Ba4Pt5Cd [C2/m] was studied in r2SCAN, where its magnetic moment per atom equals 0.00 Bohr magnetons per atom.

AlAs was studied in r2SCAN, where its magnetic moment per atom equals 0.00 Bohr magnetons per atom.

Within r2SCAN, MnCr2Se4 [Fd-3m] is found to have a magnetic moment per atom of 1.57 Bohr magnetons per atom.

the (100) NiCaO3 surface [I4/mcm, No. 140] (5.0 Å thick) was studied in HSE06, where its magnetic moment per atom equals 0.00 Bohr magnetons per atom.

Within r2SCAN, MnMoNbTa [F-43m, No. 216] is found to have a magnetic moment per atom of 0.16 Bohr magnetons per atom.

Within r2SCAN, Al3CuFe2 [P4/mmm, No. 123] (uniaxial ε_[110] = +1.5%, ε_⊥ = 0) (remark: doubtful: the cells may be in different spin or electronic states, so their differences needn't come from the stated change) is found to have a magnetic moment per atom of 0.59 Bohr magnetons per atom.

Within r²SCAN+U, Ta3NpBa4O12 [Im-3m, No. 229] is found to have a magnetic moment per atom of 0.00 Bohr magnetons per atom.

Within MS1, a (0001) film of Ir4Co (about 11 Å thick ({111} on the underlying cubic axes), with Ru for the outermost Ir) is found to have a magnetic moment per atom of 0.35 Bohr magnetons per atom.

Sr10O25P6 [P3, No. 143] was studied in r2SCAN, where its magnetic moment per atom equals 0.00 Bohr magnetons per atom.

Pt4NiCu5 [P4/mmm] (+1% biaxial strain in the (001) plane) was studied in TM, where its magnetic moment per atom equals 0.05 Bohr magnetons per atom.

Mn6MgBa10O24F2 [P1, No. 1] was studied in r²SCAN+U, where its magnetic moment per atom equals 0.33 Bohr magnetons per atom.

Within HSE06+D3, GaRbTe2 [I-42d, No. 122] is found to have a magnetic moment per atom of 0.00 Bohr magnetons per atom.

Within r2SCAN, SrBiRhO6 [P-31c] is found to have a magnetic moment per atom of 0.00 Bohr magnetons per atom.

Within r2SCAN, NaPtF6 [P312] is found to have a magnetic moment per atom of 0.00 Bohr magnetons per atom.

Within r2SCAN, HfMo3Mn8 [P3m1] is found to have a magnetic moment per atom of 0.00 Bohr magnetons per atom.

wurtzite CdS was studied in r2SCAN, where its magnetic moment per atom equals 0.00 Bohr magnetons per atom.

NiRh5 [P-3m1, No. 164] was studied in HSE06, where its magnetic moment per atom equals 0.21 Bohr magnetons per atom.

Au4Yb [I4/m, No. 87] was studied in r2SCAN, where its magnetic moment per atom equals 0.00 Bohr magnetons per atom.

Sr4RuNbO8 [Cmmm] was studied in r2SCAN, where its magnetic moment per atom equals 0.00 Bohr magnetons per atom.

TiHfYLa2LiO9 [P-1, No. 2] was studied in r2SCAN, where its magnetic moment per atom equals 0.00 Bohr magnetons per atom.

VAlO4 [I41md, No. 109] was studied in r2SCAN, where its magnetic moment per atom equals 0.00 Bohr magnetons per atom.

Within r²SCAN+U, PuAg3F8 [C2/m, No. 12] is found to have a magnetic moment per atom of 0.25 Bohr magnetons per atom.

Within r2SCAN, SrMgCoGa2 [P4/mmm] (remark: doubtful) is found to have a magnetic moment per atom of 0.22 Bohr magnetons per atom.

Within r²SCAN+U, ScNiCsF6 [Imma, No. 74] is found to have a magnetic moment per atom of 0.00 Bohr magnetons per atom.